As1 Ge3 P2 in C2/m, at 600 kelvin by r²SCAN+rVV10 -> lattice thermal conductivity 9.2 W/mK, lattice thermal conductivity κ$_{pure}$ of isotopically pure material 9.6 W/mK, lattice thermal conductivity including grain-boundary scattering (100 nm grains) 5.4 W/mK, phonon thermal diffusivity 5.1 mm²/s, heat capacity at constant volume (C$_v$) 1.81 MJ/(m³ K), heat-capacity-weighted mean anharmonic linewidth relative to frequency (%) 0.92